DFT results

tetragonal Y2Be2GeO7 in P-42_1m, no. 113; r2SCAN; distance to the next valence band 0.00 eV